Crystal  Space group  Case  Functional  Computed band gap [eV]
Lu2BeO4  Fddd  -  HSE06 hybrid DFT  5.1
BaClF  P2_13  -  r²SCAN0  8.3
CsHg2F3  P-6m2  -  HSE06 hybrid DFT  1.8
BiSnBr2  P-3m1  -  HSE06 hybrid DFT  0.4
Mg2MnN3  Cmc21  -  HSE06 hybrid DFT  1.9
B2PSb  R3m  +3% uniaxial strain along [0001]  DFT-LDA  0.2
rock salt MgS  Fm-3m  at 15 GPa  GW (G0W0@PBE)  4.6
Cs2Pt3Se4  Fmmm  -  HSE06 hybrid DFT  2.2